{"formula": "SrOs2P2", "sg": "I4/mmm", "xc": "r2SCAN", "maximum ρλ over the transport axes [×10⁻¹⁶ Ω m²]": 25.4}
{"formula": "Ti6Mn5Ir", "sg": "Immm", "xc": "r2SCAN", "maximum ρλ over the transport axes [×10⁻¹⁶ Ω m²]": 13.0, "degree of spin polarization of the current [%]": -22}